Computed values

[r²SCAN] tetragonal Pd9Sc2Ca [P4/mmm, no. 123]: DOS at E_F = 0.67 per eV per atom
[r²SCAN] monoclinic Cu2Pd8Ge [C2/m, no. 12]: worst-axis ρ_0λ = 18.1 ×10⁻¹⁶ Ω m²
[r²SCAN] Mg7TiH16 [Fm-3m]: logarithmic volume derivative of the magnetic moment = 0.22, modulus of hydrostatic compression = 69.2 GPa
[r2SCAN+rVV10] NbC(100) covered by Pt(100): work of separation = 3.60 J/m², shortest interfacial contact distance = 2.08 Å, contact potential across the interface = 2.08 eV
[r2SCAN+rVV10] monoclinic WPb3O6 [P21/c, no. 14]: n(Pb 6s) per atom summed over filled states = 1.8, normalized first moment of the occupied Pb 6s projected density of states about the VBM = -5.83 eV, n(Pb 6p) per atom summed over filled states = 1.0, normalized first moment of the occupied Pb 6p projected density of states about the VBM = -2.97 eV, n(W 5d) per atom summed over filled states = 3.1, normalized first moment of the occupied W 5d projected density of states about the VBM = -4.60 eV
[r2SCAN+SOC] emplectite CuBiS2, conduction electrons (remark: The undoped crystal's own electrons and holes change the coefficient by 10 μV/K or more up to 10¹⁸ per cm³ at 600 K and up to 10²⁰ at 900 K, and the second set's often at heavier doping and lower temperature too. Those values hang on the gap, and on giving electrons and holes the same relaxation time. r2SCAN usually makes a gap too narrow): maximum power factor per unit relaxation time (PF/τ) at 300 K = 22 ×10¹⁰ W/(m K² s), maximum power factor per unit relaxation time (PF/τ) at 600 K = 48 ×10¹⁰ W/(m K² s), maximum power factor per unit relaxation time (PF/τ) at 900 K = 65 ×10¹⁰ W/(m K² s)
[r²SCAN] (0 0 1) tetragonal ReTaC surface [P4/nmm, no. 129]: surface formation energy = 1.9 J/m²
[r²SCAN] La4FeOS6 [P63mc] (remark: has imaginary modes; without LO-TO splitting): highest phonon wavenumber at q = 0 (without LO–TO splitting) = 378 1/cm